First-principles data

Formula	Space group	Functional	Result
Nb2BC	Cmcm	r²SCAN	unit cell volume (Z = 4) 184.2 Å³; volume per atom 11.51 Å³
HgGeO3	R-3c	BEEF-vdW	volume of the unit cell (hexagonal axes) 340.0 Å³; number of formula units Z 6